DFT results

We ran r²SCAN+rVV10 on Rb2CeSc2S6 (C2/m) and found that its phonon cutoff frequency is 346 cm⁻¹, its maximum longitudinal phonon frequency at the Gamma point is 346 cm⁻¹, its average phonon wavenumber is 184 cm⁻¹, its Θ_D from the first moment of the phonon DOS is 354 K, its largest gap in the phonon spectrum is 0 cm⁻¹ and its phonon zero-point energy E_ZP is 34.3 meV/atom. We ran r2SCAN on Dy₄Bi₂S₉ (Pnma, #62) (remark: 4f levels left out) and found that its E_above_hull is 49 meV/atom, its density is 6.70 g cm⁻³ and its energy of formation including the spin-orbit interaction is -1.660 eV atom⁻¹. We ran r²SCAN+U on MgVP₂O₇ (P1̄, #2) and found that its E_above_hull is 47 meV/atom and its density is 3.41 g cm⁻³. When Cs₂CoVSe₄ (Fddd, #70) is calculated with r²SCAN+rVV10 shifted to the HSE06 gap, the calculated absorption onset relative to the band gap is 0.01 eV, the lowest photon energy with direct absorption coefficient α_dir ≥ 10 μm⁻¹ is 1.58 eV, the absorption coefficient at 589 nm from direct transitions is 7.6 per μm and the photovoltaic efficiency limit of a 0.5 μm film from direct optical transitions is 31.4 %.